Formula  Symmetry  Functional  Result
Ni<sub>4</sub>Ca<sub>3</sub>As<sub>4</sub>  Pmmm  r2SCAN  average atomic basin volume of calcium from Bader analysis 13.0 Å^3; average atomic basin volume of nickel from Bader analysis 15.9 Å^3; average atomic basin volume of arsenic from Bader analysis 22.9 Å^3
U<sub>3</sub>HgCs<sub>2</sub>S<sub>8</sub>  Cm  r2SCAN+rVV10  average atomic basin volume of cesium from Bader analysis 39.6 Å^3; average atomic basin volume of mercury from Bader analysis 42.8 Å^3; average atomic basin volume of uranium from Bader analysis 19.1 Å^3; average atomic basin volume of sulfur from Bader analysis 33.0 Å^3